When Tl2HgBr4 (P4/mmm) is calculated with HSE06, the calculated Eg (direct) is 3.07 eV.